Simulation summary

[LAK] Ga2AlNSb2 (P3m1): conventional cell volume = 146.5 Å³, number of formula units Z = 1, volume per atom = 24.42 Å³
[hybrid DFT (HSE06)] monoclinic CaMgO4 (P21/c, No. 14): conventional cell volume = 133.7 Å³, number of atoms in the cell = 12
[DFT (r2SCAN)] tetragonal Be3As2 (beryllium arsenide) (P42/nmc, No. 137): conventional cell volume = 593.6 Å³, number of formula units Z = 8
[PBEsol+SOC] MgAu2SnSe4 (I-4): conventional cell volume = 422.4 Å³, number of formula units Z = 2